formula, space group, system, method, remark, result
Ba2YO3F, "P4/nmm, No. 129", mobile holes (h⁺), r2SCAN+SOC, -, Seebeck coefficient at 300 K (doping 1e+18 per cm³) 604 μV/K; Seebeck coefficient at 300 K (doping 1e+19 per cm³) 407 μV/K; Seebeck coefficient at 300 K (doping 1e+20 per cm³) 220 μV/K; Seebeck coefficient at 300 K (doping 1e+21 per cm³) 95 μV/K
germanium(IV) sulfate, "C2/c, No. 15", mobile holes (h⁺), HSE06+SOC, "The holes are so heavy that they may hop rather than move in bands, which the calculation assumes", Seebeck coefficient at 300 K (doping 1e+18 per cm³) 799 μV/K; Seebeck coefficient at 300 K (doping 1e+19 per cm³) 600 μV/K; Seebeck coefficient at 300 K (doping 1e+20 per cm³) 402 μV/K; Seebeck coefficient at 300 K (doping 1e+21 per cm³) 204 μV/K
MgSn2O3, "Pnma, No. 62", conduction electrons, HSE06+SOC, -, Seebeck coefficient at 300 K (doping 1e+18 per cm³) -436 μV/K; Seebeck coefficient at 300 K (doping 1e+19 per cm³) -243 μV/K; Seebeck coefficient at 300 K (doping 1e+20 per cm³) -89 μV/K; Seebeck coefficient at 300 K (doping 1e+21 per cm³) -45 μV/K
HfSi2O6, "C2/c, No. 15", mobile holes (h⁺), r2SCAN+SOC, -, Seebeck coefficient at 300 K (doping 1e+18 per cm³) 711 μV/K; Seebeck coefficient at 300 K (doping 1e+19 per cm³) 513 μV/K; Seebeck coefficient at 300 K (doping 1e+20 per cm³) 316 μV/K; Seebeck coefficient at 300 K (doping 1e+21 per cm³) 135 μV/K
MoTe4Br, "P-1, No. 2", mobile holes (h⁺), HSE06+SOC, -, Seebeck coefficient at 300 K (doping 1e+18 per cm³) 584 μV/K; Seebeck coefficient at 300 K (doping 1e+19 per cm³) 387 μV/K; Seebeck coefficient at 300 K (doping 1e+20 per cm³) 198 μV/K; Seebeck coefficient at 300 K (doping 1e+21 per cm³) 50 μV/K
Nb2Ru3Si2, "R3m, No. 160", mobile holes (h⁺), HSE06+SOC, -, Seebeck coefficient at 300 K (doping 1e+18 per cm³) 541 μV/K; Seebeck coefficient at 300 K (doping 1e+19 per cm³) 345 μV/K; Seebeck coefficient at 300 K (doping 1e+20 per cm³) 165 μV/K; Seebeck coefficient at 300 K (doping 1e+21 per cm³) 67 μV/K
beta-BiB3O6, P21/c, holes, r2SCAN+SOC, -, Seebeck coefficient at 300 K (doping 1e+18 per cm³) 614 μV/K; Seebeck coefficient at 300 K (doping 1e+19 per cm³) 416 μV/K; Seebeck coefficient at 300 K (doping 1e+20 per cm³) 219 μV/K; Seebeck coefficient at 300 K (doping 1e+21 per cm³) 49 μV/K
Na14Cd2O9, "P-3, No. 147", conduction electrons, r2SCAN+SOC, -, Seebeck coefficient at 300 K (doping 1e+18 per cm³) -359 μV/K; Seebeck coefficient at 300 K (doping 1e+19 per cm³) -173 μV/K; Seebeck coefficient at 300 K (doping 1e+20 per cm³) -51 μV/K
stannite Cu2CdSnS4, I-42m, electrons, HSE06+SOC, -, Seebeck coefficient at 300 K (doping 1e+18 per cm³) -257 μV/K; Seebeck coefficient at 300 K (doping 1e+19 per cm³) -97 μV/K; Seebeck coefficient at 300 K (doping 1e+20 per cm³) -28 μV/K
La2Ti4O11, "C2/c, No. 15", conduction electrons, r2SCAN+SOC, "The electrons are so heavy that they may hop rather than move in bands, which the calculation assumes", Seebeck coefficient at 300 K (doping 1e+18 per cm³) -743 μV/K; Seebeck coefficient at 300 K (doping 1e+19 per cm³) -545 μV/K; Seebeck coefficient at 300 K (doping 1e+20 per cm³) -347 μV/K
Sn3TeSeS, "P2_1/m, No. 11", conduction electrons, r2SCAN+SOC, "The undoped crystal's own electrons and holes change the coefficient by 10 μV/K or more up to 10¹⁸ per cm³ at 600 K and up to 10¹⁹ at 900 K, and the second set's often at heavier doping and lower temperature too. Those values hang on the gap, and on giving electrons and holes the same relaxation time. r2SCAN usually makes a gap too narrow. HSE06 gives these bands a gap of 0.54 eV", Seebeck coefficient at 300 K (doping 1e+18 per cm³) -337 μV/K; Seebeck coefficient at 300 K (doping 1e+19 per cm³) -156 μV/K; Seebeck coefficient at 300 K (doping 1e+20 per cm³) -46 μV/K
zinc succinate, "C2/c, No. 15", mobile holes (h⁺), r2SCAN+SOC, "The holes are so heavy that they may hop rather than move in bands, which the calculation assumes", Seebeck coefficient at 300 K (doping 1e+18 per cm³) 807 μV/K; Seebeck coefficient at 300 K (doping 1e+19 per cm³) 609 μV/K; Seebeck coefficient at 300 K (doping 1e+20 per cm³) 411 μV/K; Seebeck coefficient at 300 K (doping 1e+21 per cm³) 220 μV/K
Ca2GeSe3, "Immm, No. 71", conduction electrons, HSE06+SOC, -, Seebeck coefficient at 300 K (doping 1e+18 per cm³) -492 μV/K; Seebeck coefficient at 300 K (doping 1e+19 per cm³) -297 μV/K; Seebeck coefficient at 300 K (doping 1e+20 per cm³) -118 μV/K; Seebeck coefficient at 300 K (doping 1e+21 per cm³) -34 μV/K
Zr3Pd4Bi2Sb2, "I-42m, No. 121", conduction electrons, HSE06+SOC, -, Seebeck coefficient at 300 K (doping 1e+18 per cm³) -356 μV/K; Seebeck coefficient at 300 K (doping 1e+19 per cm³) -170 μV/K; Seebeck coefficient at 300 K (doping 1e+20 per cm³) -69 μV/K; Seebeck coefficient at 300 K (doping 1e+21 per cm³) -53 μV/K
Ag2Al2TeS3, "C2, No. 5", mobile holes (h⁺), HSE06+SOC, -, Seebeck coefficient at 300 K (doping 1e+18 per cm³) 715 μV/K; Seebeck coefficient at 300 K (doping 1e+19 per cm³) 517 μV/K; Seebeck coefficient at 300 K (doping 1e+20 per cm³) 322 μV/K; Seebeck coefficient at 300 K (doping 1e+21 per cm³) 141 μV/K
C24H20BRb, I-42m, holes, r2SCAN+SOC, "The holes are so heavy that they may hop rather than move in bands, which the calculation assumes", Seebeck coefficient at 300 K (doping 1e+18 per cm³) 806 μV/K; Seebeck coefficient at 300 K (doping 1e+19 per cm³) 607 μV/K; Seebeck coefficient at 300 K (doping 1e+20 per cm³) 408 μV/K; Seebeck coefficient at 300 K (doping 1e+21 per cm³) 204 μV/K
Ag2ZnAlF7 weberite, -, conduction electrons, r2SCAN+SOC, -, Seebeck coefficient at 300 K (doping 1e+18 per cm³) -413 μV/K; Seebeck coefficient at 300 K (doping 1e+19 per cm³) -222 μV/K; Seebeck coefficient at 300 K (doping 1e+20 per cm³) -73 μV/K
Cs2PdI2Br4, "I4/mmm, No. 139", mobile holes (h⁺), r2SCAN+SOC, "The undoped crystal's own electrons and holes change the coefficient by 10 μV/K or more up to 10¹⁹ per cm³ at 600 K and up to 10²⁰ at 900 K, and the second set's often at heavier doping and lower temperature too. Those values, of which some even have their sign reversed, hang on the gap, and on giving electrons and holes the same relaxation time. r2SCAN usually makes a gap too narrow. HSE06 gives these bands a gap of 1.02 eV", Seebeck coefficient at 300 K (doping 1e+18 per cm³) 522 μV/K; Seebeck coefficient at 300 K (doping 1e+19 per cm³) 327 μV/K; Seebeck coefficient at 300 K (doping 1e+20 per cm³) 160 μV/K; Seebeck coefficient at 300 K (doping 1e+21 per cm³) 58 μV/K
Sc2O2Se, "P6_3/mmc, No. 194", conduction electrons, r2SCAN+SOC, -, Seebeck coefficient at 300 K (doping 1e+18 per cm³) -525 μV/K; Seebeck coefficient at 300 K (doping 1e+19 per cm³) -329 μV/K; Seebeck coefficient at 300 K (doping 1e+20 per cm³) -148 μV/K; Seebeck coefficient at 300 K (doping 1e+21 per cm³) -39 μV/K
ZrSn2O6, "P-31m, No. 162", mobile holes (h⁺), r2SCAN+SOC, -, Seebeck coefficient at 300 K (doping 1e+18 per cm³) 761 μV/K; Seebeck coefficient at 300 K (doping 1e+19 per cm³) 563 μV/K; Seebeck coefficient at 300 K (doping 1e+20 per cm³) 366 μV/K; Seebeck coefficient at 300 K (doping 1e+21 per cm³) 180 μV/K
tetragonal ZrOS, P4/nmm, electrons, HSE06+SOC, -, Seebeck coefficient at 300 K (doping 1e+18 per cm³) -384 μV/K; Seebeck coefficient at 300 K (doping 1e+19 per cm³) -195 μV/K; Seebeck coefficient at 300 K (doping 1e+20 per cm³) -59 μV/K
magnesium telluromolybdate, "P2_12_12, No. 18", conduction electrons, HSE06+SOC, -, Seebeck coefficient at 300 K (doping 1e+18 per cm³) -649 μV/K; Seebeck coefficient at 300 K (doping 1e+19 per cm³) -452 μV/K; Seebeck coefficient at 300 K (doping 1e+20 per cm³) -257 μV/K; Seebeck coefficient at 300 K (doping 1e+21 per cm³) -90 μV/K
RbVO3, Pbcm, holes, r2SCAN+SOC, "The holes are so heavy that they may hop rather than move in bands, which the calculation assumes", Seebeck coefficient at 300 K (doping 1e+18 per cm³) 791 μV/K; Seebeck coefficient at 300 K (doping 1e+19 per cm³) 592 μV/K; Seebeck coefficient at 300 K (doping 1e+20 per cm³) 394 μV/K; Seebeck coefficient at 300 K (doping 1e+21 per cm³) 202 μV/K
LiPrGe, "P-62m, No. 189", conduction electrons, r2SCAN+SOC, "The undoped crystal's own electrons and holes change the coefficient by 10 μV/K or more up to 10¹⁹ per cm³ at 300 K, up to 10²⁰ at 600 K and up to 10²⁰ at 900 K, and the second set's often at heavier doping and lower temperature too. Those values hang on the overlap, and on giving electrons and holes the same relaxation time. r2SCAN can close a real gap. In the DFT code and without spin-orbit coupling, HSE06 gives these bands no gap", Seebeck coefficient at 300 K (doping 1e+18 per cm³) -50 μV/K; Seebeck coefficient at 300 K (doping 1e+19 per cm³) -79 μV/K; Seebeck coefficient at 300 K (doping 1e+20 per cm³) -51 μV/K; Seebeck coefficient at 300 K (doping 1e+21 per cm³) -10 μV/K
Ba3Sn2, "P4_32_12, No. 96", mobile holes (h⁺), HSE06+SOC, -, Seebeck coefficient at 300 K (doping 1e+18 per cm³) 635 μV/K; Seebeck coefficient at 300 K (doping 1e+19 per cm³) 437 μV/K; Seebeck coefficient at 300 K (doping 1e+20 per cm³) 246 μV/K; Seebeck coefficient at 300 K (doping 1e+21 per cm³) 75 μV/K
B3 beryllium telluride, -, mobile holes (h⁺), r2SCAN+SOC, -, Seebeck coefficient at 300 K (doping 1e+18 per cm³) 438 μV/K; Seebeck coefficient at 300 K (doping 1e+19 per cm³) 245 μV/K; Seebeck coefficient at 300 K (doping 1e+20 per cm³) 90 μV/K; Seebeck coefficient at 300 K (doping 1e+21 per cm³) 28 μV/K
RbZnBe3F9, "P-6c2, No. 188", conduction electrons, r2SCAN+SOC, -, Seebeck coefficient at 300 K (doping 1e+18 per cm³) -433 μV/K; Seebeck coefficient at 300 K (doping 1e+19 per cm³) -239 μV/K; Seebeck coefficient at 300 K (doping 1e+20 per cm³) -80 μV/K
Dy2NiAs2, "P6_3/mmc, No. 194", mobile holes (h⁺), r2SCAN+SOC, "The undoped crystal's own electrons and holes change the coefficient by 10 μV/K or more up to 10²¹ per cm³ at 300 K, up to 10²¹ at 600 K and up to 10²¹ at 900 K, and the second set's often at heavier doping and lower temperature too. Those values, of which some even have their sign reversed, hang on the overlap, and on giving electrons and holes the same relaxation time. r2SCAN can close a real gap. In the DFT code and without spin-orbit coupling, HSE06 gives these bands no gap", Seebeck coefficient at 300 K (doping 1e+18 per cm³) -8 μV/K; Seebeck coefficient at 300 K (doping 1e+19 per cm³) -8 μV/K; Seebeck coefficient at 300 K (doping 1e+20 per cm³) -7 μV/K; Seebeck coefficient at 300 K (doping 1e+21 per cm³) 0 μV/K
Y3Ag3SnS8, R-3m, holes, r2SCAN+SOC, "The undoped crystal's own electrons and holes change the coefficient by 10 μV/K or more up to 10¹⁹ per cm³ at 600 K and up to 10²⁰ at 900 K, and the second set's often at heavier doping and lower temperature too. Those values, of which some even have their sign reversed, hang on the gap, and on giving electrons and holes the same relaxation time. r2SCAN usually makes a gap too narrow. HSE06 gives these bands a gap of 1.05 eV", Seebeck coefficient at 300 K (doping 1e+18 per cm³) 592 μV/K; Seebeck coefficient at 300 K (doping 1e+19 per cm³) 395 μV/K; Seebeck coefficient at 300 K (doping 1e+20 per cm³) 207 μV/K; Seebeck coefficient at 300 K (doping 1e+21 per cm³) 46 μV/K
AgBiSCl2, "Cmcm, No. 63", conduction electrons, HSE06+SOC, -, Seebeck coefficient at 300 K (doping 1e+18 per cm³) -494 μV/K; Seebeck coefficient at 300 K (doping 1e+19 per cm³) -298 μV/K; Seebeck coefficient at 300 K (doping 1e+20 per cm³) -123 μV/K; Seebeck coefficient at 300 K (doping 1e+21 per cm³) -25 μV/K
Ga3AlN4, "Pm, No. 6", conduction electrons, r2SCAN+SOC, -, Seebeck coefficient at 300 K (doping 1e+18 per cm³) -302 μV/K; Seebeck coefficient at 300 K (doping 1e+19 per cm³) -127 μV/K; Seebeck coefficient at 300 K (doping 1e+20 per cm³) -34 μV/K
cubic SrTiO3, Pm-3m, electrons, HSE06+SOC, -, Seebeck coefficient at 300 K (doping 1e+18 per cm³) -589 μV/K; Seebeck coefficient at 300 K (doping 1e+19 per cm³) -392 μV/K; Seebeck coefficient at 300 K (doping 1e+20 per cm³) -206 μV/K; Seebeck coefficient at 300 K (doping 1e+21 per cm³) -73 μV/K